Task: estimate the r2SCAN result for Pb3Zr2TiO9 [P3m1].
Answer: mean Bader atomic volume of lead 20.8 Å^3, mean Bader atomic volume of zirconium 10.0 Å^3, mean Bader atomic volume of titanium 7.0 Å^3 and mean Bader atomic volume of oxygen 13.3 Å^3

Q: What does r2SCAN give for ZnRb3B5O10 [P21/c]?
A: The mean Bader atomic volume of rubidium is 26.7 Å^3, the mean Bader atomic volume of zinc is 10.9 Å^3, the mean Bader atomic volume of boron is 1.6 Å^3 and the mean Bader atomic volume of oxygen is 17.3 Å^3.

Q: What does r2SCAN+U+rVV10 give for FrTi2Br7 [P21/m]?
A: The mean Bader atomic volume of francium is 42.1 Å^3, the mean Bader atomic volume of titanium is 10.4 Å^3 and the mean Bader atomic volume of bromine is 35.9 Å^3.

Task: estimate the r2SCAN result for rhombohedral La$_2$Pd$_6$AlB [R$\bar{3}$m].
Answer: mean Bader atomic volume of lanthanum 21.4 Å^3, mean Bader atomic volume of palladium 21.1 Å^3, mean Bader atomic volume of aluminum 9.0 Å^3 and mean Bader atomic volume of boron 6.5 Å^3

Q: What does r2SCAN+rVV10 give for monoclinic AuBi$_2$Sb$_2$ [C2/m]?
A: The mean Bader atomic volume of gold is 24.6 Å^3, the mean Bader atomic volume of bismuth is 30.0 Å^3 and the mean Bader atomic volume of antimony is 27.6 Å^3.

Q: What does r2SCAN give for bcc Na?
A: The mean Bader atomic volume of sodium is 33.4 Å^3.

Q: What does r2SCAN give for hexagonal ordered Hf$_{0.5}$Ti$_{0.5}$Zn$_3$ [P$\bar{6}$m2]?
A: The mean Bader atomic volume of hafnium is 14.7 Å^3, the mean Bader atomic volume of titanium is 11.4 Å^3 and the mean Bader atomic volume of zinc is 15.8 Å^3.

Task: estimate the r2SCAN result for tetragonal Sc$_3$PdAl$_2$ [P4/mmm].
Answer: mean Bader atomic volume of scandium 12.0 Å^3, mean Bader atomic volume of palladium 26.0 Å^3 and mean Bader atomic volume of aluminum 25.4 Å^3

Q: What does r2SCAN give for tetragonal Ba$_2$PdCu$_3$Ge$_4$ [P$\bar{4}$m2]?
A: The mean Bader atomic volume of barium is 24.6 Å^3, the mean Bader atomic volume of palladium is 20.6 Å^3, the mean Bader atomic volume of copper is 16.4 Å^3 and the mean Bader atomic volume of germanium is 21.3 Å^3.

Task: estimate the r2SCAN result for trigonal BaSrMgF$_6$ [P$\bar{3}$1c].
Answer: mean Bader atomic volume of barium 26.6 Å^3, mean Bader atomic volume of strontium 17.5 Å^3, mean Bader atomic volume of magnesium 4.5 Å^3 and mean Bader atomic volume of fluorine 17.9 Å^3

Q: What does r2SCAN give for tetragonal ScPt$_9$Sb$_2$ [P4/mmm]?
A: The mean Bader atomic volume of scandium is 9.2 Å^3, the mean Bader atomic volume of platinum is 17.4 Å^3 and the mean Bader atomic volume of antimony is 15.1 Å^3.

Task: estimate the r2SCAN+rVV10 result for CsNaYCl5 [C2/c].
Answer: mean Bader atomic volume of cesium 39.0 Å^3, mean Bader atomic volume of sodium 10.4 Å^3, mean Bader atomic volume of yttrium 13.9 Å^3 and mean Bader atomic volume of chlorine 36.8 Å^3

Q: What does r2SCAN+rVV10 give for rhombohedral KIn$_2$AcI$_6$ [R3]?
A: The mean Bader atomic volume of potassium is 22.8 Å^3, the mean Bader atomic volume of indium is 33.5 Å^3, the mean Bader atomic volume of actinium is 27.4 Å^3 and the mean Bader atomic volume of iodine is 56.0 Å^3.

Q: What does r2SCAN give for monoclinic TlBi$_2$PuO$_8$ [C2/m]?
A: The mean Bader atomic volume of thallium is 18.6 Å^3, the mean Bader atomic volume of bismuth is 18.6 Å^3, the mean Bader atomic volume of plutonium is 13.3 Å^3 and the mean Bader atomic volume of oxygen is 15.2 Å^3.

Q: What does r2SCAN give for hexagonal Nb$_5$Si$_4$ [P6$_3$/mcm]?
A: The mean Bader atomic volume of niobium is 14.5 Å^3 and the mean Bader atomic volume of silicon is 17.2 Å^3.

Q: What does r2SCAN give for Mg4NiIn [Immm]?
A: The mean Bader atomic volume of magnesium is 8.2 Å^3, the mean Bader atomic volume of nickel is 34.8 Å^3 and the mean Bader atomic volume of indium is 53.2 Å^3.

Task: estimate the r2SCAN result for SrLa2Sn2 [P4/mbm].
Answer: mean Bader atomic volume of strontium 25.0 Å^3, mean Bader atomic volume of lanthanum 27.6 Å^3 and mean Bader atomic volume of tin 46.5 Å^3

Q: What does r2SCAN+rVV10 give for triclinic C$_{22}$H$_{18}$N$_2$O$_4$ [P$\bar{1}$]?
A: The mean Bader atomic volume of carbon is 9.9 Å^3, the mean Bader atomic volume of hydrogen is 5.7 Å^3, the mean Bader atomic volume of oxygen is 17.9 Å^3 and the mean Bader atomic volume of nitrogen is 14.3 Å^3.

Task: estimate the r2SCAN result for hexagonal CuAl [P6/mmm].
Answer: mean Bader atomic volume of copper 19.1 Å^3 and mean Bader atomic volume of aluminum 10.7 Å^3

Task: estimate the r2SCAN result for Cs5Au4F [I4].
Answer: mean Bader atomic volume of cesium 39.8 Å^3, mean Bader atomic volume of gold 51.0 Å^3 and mean Bader atomic volume of fluorine 21.2 Å^3

Q: What does r2SCAN give for tetragonal TiNb$_{14}$Sn [P4/mmm]?
A: The mean Bader atomic volume of titanium is 12.0 Å^3, the mean Bader atomic volume of niobium is 18.3 Å^3 and the mean Bader atomic volume of tin is 23.3 Å^3.

Task: estimate the r2SCAN result for orthorhombic Tm$_6$Ni$_2$Ga [Immm].
Answer: mean Bader atomic volume of thulium 20.9 Å^3, mean Bader atomic volume of nickel 23.8 Å^3 and mean Bader atomic volume of gallium 34.3 Å^3

Q: What does r2SCAN give for rhombohedral BaRuO$_5$ [R$\bar{3}$c]?
A: The mean Bader atomic volume of barium is 23.7 Å^3, the mean Bader atomic volume of ruthenium is 10.0 Å^3 and the mean Bader atomic volume of oxygen is 15.9 Å^3.

Q: What does r2SCAN give for Mg3ZrRh2 [Amm2]?
A: The mean Bader atomic volume of magnesium is 7.3 Å^3, the mean Bader atomic volume of zirconium is 19.6 Å^3 and the mean Bader atomic volume of rhodium is 33.2 Å^3.

Task: estimate the r2SCAN result for BaNbF6 [C2/m].
Answer: mean Bader atomic volume of barium 23.5 Å^3, mean Bader atomic volume of niobium 10.6 Å^3 and mean Bader atomic volume of fluorine 14.6 Å^3

Q: What does r2SCAN give for Ca3Pd2Zn2As4 [P-3m1]?
A: The mean Bader atomic volume of calcium is 14.0 Å^3, the mean Bader atomic volume of palladium is 23.4 Å^3, the mean Bader atomic volume of zinc is 15.5 Å^3 and the mean Bader atomic volume of arsenic is 28.4 Å^3.

Q: What does r2SCAN give for cubic LaGaF$_6$ [Fm$\bar{3}$m]?
A: The mean Bader atomic volume of lanthanum is 19.7 Å^3, the mean Bader atomic volume of gallium is 6.4 Å^3 and the mean Bader atomic volume of fluorine is 16.9 Å^3.

Task: estimate the r2SCAN result for orthorhombic MgRuAs [Pnma].
Answer: mean Bader atomic volume of magnesium 5.9 Å^3, mean Bader atomic volume of ruthenium 21.0 Å^3 and mean Bader atomic volume of arsenic 21.4 Å^3

Task: estimate the r2SCAN result for orthorhombic PbGa$_2$O$_4$ [Ama2].
Answer: mean Bader atomic volume of lead 24.6 Å^3, mean Bader atomic volume of gallium 9.1 Å^3 and mean Bader atomic volume of oxygen 15.8 Å^3

Task: estimate the r2SCAN result for orthorhombic Y$_3$Cu$_4$Ge$_4$ [Immm].
Answer: mean Bader atomic volume of yttrium 15.2 Å^3, mean Bader atomic volume of copper 14.8 Å^3 and mean Bader atomic volume of germanium 22.0 Å^3

Q: What does r2SCAN give for Pd6AgAu [C2/m]?
A: The mean Bader atomic volume of palladium is 15.3 Å^3, the mean Bader atomic volume of silver is 14.9 Å^3 and the mean Bader atomic volume of gold is 17.2 Å^3.

Task: estimate the r2SCAN+U+rVV10 result for ScInVCl6 [P-31c].
Answer: mean Bader atomic volume of scandium 9.6 Å^3, mean Bader atomic volume of indium 31.4 Å^3, mean Bader atomic volume of vanadium 11.3 Å^3 and mean Bader atomic volume of chlorine 31.2 Å^3